Calculated properties

gallium nitride (GaN), S(N)–N(i) by hybrid DFT (HSE06) -> binding energy for S(N)• + N(i)× → (S(N)–N(i))• (positive means attraction) -0.83 eV, binding energy for S(N)• + N(i)′ → (S(N)–N(i))× (positive means attraction) 0.67 eV
MgZnNI (Pnma, no. 62) by DFT (r2SCAN) -> electron effective mass along the b axis 0.20 mₑ, effective electron mass in the c direction 0.27 mₑ, me*[100] 0.32 mₑ
C4F12P2 (P-1, no. 2), at 1 GPa by HSE06+D3(BJ) -> wavenumber of the lowest-lying optical phonon at the Brillouin zone centre (negative if imaginary) 22.61 cm⁻¹
lithium carbonate (Li2CO3) (P63/mmc, no. 194) by G0W0+BSE -> ground-state direct-exciton binding energy 2.421 eV, n(589 nm) with excitonic effects 1.611 [observed: Li2CO3 (monoclinic, C2/c): refractive index 1.43 (at 589 nm, lower of two listed values)]
Bi3Ta12NbO36 (P1, no. 1) by DFT (r2SCAN) -> volume per atom 12.8 Å3/atom
BaPb2IF5 (P4/nmm) by DFT (r2SCAN) -> 5p-projected electron count per Ba site in the occupied bands 6.0, centre of gravity of the occupied Ba 5p states with respect to the top of the valence band -10.87 eV, 6s-projected electron count per Pb site in the occupied bands 1.9, centre of gravity of the occupied Pb 6s states with respect to the top of the valence band -5.66 eV, 6p-projected electron count per Pb site in the occupied bands 0.9, centre of gravity of the occupied Pb 6p states with respect to the top of the valence band -3.58 eV
Ga8As7N (F-43m, no. 216), hole carriers by r²SCAN + spin-orbit coupling (remark: The undoped crystal's own electrons and holes change the coefficient by 10 μV/K or more up to 10²⁰ per cm³ at 300 K, up to 10²⁰ at 600 K and up to 10²⁰ at 900 K, and the second set's often at heavier doping and lower temperature too. Those values, of which some even have their sign reversed, hang on the overlap, and on giving electrons and holes the same relaxation time. r2SCAN can close a real gap. HSE06 gives these bands no gap) -> thermopower at 300 K for a doping level of 1e+18 cm⁻³ -37 μV/K, thermopower at 300 K for a doping level of 1e+19 cm⁻³ -29 μV/K, thermopower at 300 K for a doping level of 1e+20 cm⁻³ 51 μV/K, thermopower at 300 K for a doping level of 1e+21 cm⁻³ 47 μV/K
glassy Se-Ge-Ga (25 at.% Ge and 15 at.% Ga, balance Se) by r²SCAN+rVV10 (remark: a learned potential made the glass) -> optical dielectric constant 7.56, zero-frequency dielectric constant 13.2
KNpTaO6 (Imma, no. 74) by r²SCAN+U -> ΔE_hull 68 meV per atom, density 5.98 g/cm3
Al3O3(PO4) (C2, no. 5) by DFT (r2SCAN) -> B0 63 GPa
ZnGeAs2(110)/Ga2AsP(112) [zincblende (110)] heterojunction, fit 2 by r²SCAN+rVV10 with dielectric-dependent hybrid r²SCAN band edges (remark: not checked against measurements) -> valence band offset of ZnGeAs2 with respect to Ga2AsP 0.32 eV, conduction band offset of ZnGeAs2 with respect to Ga2AsP -0.55 eV
CoCuSn4 (P4/mmm, no. 123) by HSE03 -> wavenumber of the lowest-lying optical phonon at the Brillouin zone centre (negative if imaginary) 68.00 cm⁻¹
ordered AlP0.5Sb0.5 (R3m, no. 160), at 4 GPa by MS-B86bl -> volume per atom 23.8 Å3/atom
CsCdAuS2 (Cmme) by PBE0 -> calculated bandgap energy 3.81 eV [observed: CsCdAuS2 (phase not stated): band gap 3.0 eV]
Y4Au3Sn (Pmm2, no. 25) by DFT (r2SCAN) -> shear modulus of elasticity 24.3 GPa, modulus of elasticity 66.2 GPa, Poisson's ratio σ 0.36, density 8.89 g/cm3, incompressibility K 78.3 GPa, universal anisotropic index 3.1
Cu2MnTe2 (F-43m) by DFT (r2SCAN) -> ΔE_hull 39 meV per atom, crystal binding energy relative to isolated atoms 3.36 eV atom⁻¹, density 6.66 g/cm3, E_form (SOC) -0.239 eV atom⁻¹
BaNi3(P2O7)2 (P21/c, no. 14) by r²SCAN+U shifted to the HSE06 gap -> refractive index along the b axis at 589 nm 1.71, n(589 nm) at 38° from the a axis 1.71, refractive index n for 589 nm light polarised at 15° to the c axis 1.73
niobium tetrachloride (NbCl4) (C2/m, no. 12), free carriers (electrons) by r²SCAN + spin-orbit coupling (remark: The undoped crystal's own electrons and holes change the coefficient by 10 μV/K or more up to 10¹⁸ per cm³ at 900 K, and the second set's often at heavier doping and lower temperature too. Those values hang on the gap, and on giving electrons and holes the same relaxation time. r2SCAN usually makes a gap too narrow. HSE06 gives these bands a gap of 2.02 eV) -> thermopower at 300 K for a doping level of 1e+18 cm⁻³ -630 μV/K, thermopower at 300 K for a doping level of 1e+19 cm⁻³ -432 μV/K, thermopower at 300 K for a doping level of 1e+20 cm⁻³ -240 μV/K, thermopower at 300 K for a doping level of 1e+21 cm⁻³ -85 μV/K
ordered ZnTe0.75Se0.25(110) surface (P-43m, no. 215), top layer Zn2TeSe, then Zn2Te2, from the bulk band edges by hybrid DFT (HSE06) -> VBM depth below vacuum 5.70 eV
BaIrSi (Cmce, no. 64) by DFT (r2SCAN) -> B0 78 GPa
TlHgBrF2 (P21/m) by r²SCAN+rVV10 -> electron DOS effective mass 0.59 mₑ, conduction-band effective DOS at 300 K 1.1e+19 per cm³, energy offset of the second conduction band from the first 1.06 eV, valence-band hole effective mass 2.0 mₑ, valence-band density-of-states effective mass 4.3 mₑ, effective valence band density of states (300 K) 2.2e+20 per cm³
Sc3ZnGa3Ge2 (P-62m) by DFT (r2SCAN) -> formation energy -0.58 eV atom⁻¹
NiRh2Pt6 (C2/m, no. 12) by DFT (r2SCAN) -> Ni atomic magnetic moment μ(Ni) 1.11 μ_B, Rh atomic magnetic moment μ(Rh) 0.85 μ_B
FeB (Cmcm) by DFT (r2SCAN) -> magnetization μ_0M (r2SCAN) 1.39 T
Cs2PbCd2Te4 (C2/m, no. 12) by r²SCAN+rVV10 -> cadmium electric field gradient (Vzz) -5.93 ×10²¹ V/m², EFG asymmetry parameter η at the Cd site 0.50
BaV2TeO8 (P21/c, no. 14), point defect Te(Ba) by r²SCAN with HSE06 band edges (remark: From another starting structure this defect rearranged the whole cell, so a lower form exists, its energies are upper limits, and its levels may be wrong) -> luminescence band width at 300 K for capture of a hole by the defect with charge +1 0.63 eV
palladium (Pd), point defect Sb(Pd), 1 in 27 by DFT (r2SCAN) -> substitution energy -2.10 eV
orthorhombic germanium monosulfide (Pnma, no. 62), point defect Li(Ge), in the growth that favours it most by r²SCAN+rVV10 with HSE06 band edges -> formation energy in the +1 charge state with the Fermi level at the valence band maximum 1.55 eV, formation energy in the 0 charge state with the Fermi level at the valence band maximum 1.01 eV, formation energy in the -1 charge state with the Fermi level at the valence band maximum 1.06 eV
Nb2RuCu3 (P63/mmc, no. 194), on the lattice of Nb2RuAl3 by hybrid DFT (HSE06) -> near-Fermi-level density of states (DOS, window half-width ≈ 0.4 eV) 0.839 states/eV per atom
HgCdS2 (R3m) by r²SCAN+rVV10 -> ΔE_hull 25 meV per atom, crystal binding energy relative to isolated atoms 2.55 eV atom⁻¹, density 6.19 g/cm3, E_form (SOC) -0.494 eV atom⁻¹
alpha-zinc sulfate, point defect Cu(i) by r²SCAN with HSE06 band edges (remark: further charges may be stable; By its imaginary polar vibration the perfect crystal would distort at 0 K, and these numbers are for the undistorted form) -> (+3/+2) level relative to the valence band maximum 0.21 eV, (+3/+2) level's depth below the conduction band minimum 6.02 eV, (+2/+1) level relative to the valence band maximum 2.40 eV, (+2/+1) level's depth below the conduction band minimum 3.83 eV
ZrPd5As (P4/mmm), neutral Zr interstitial, 28-atom cell by optB86b-vdW -> near-Fermi-level density of states (DOS, window half-width ≈ 0.4 eV) 0.521 states/eV per atom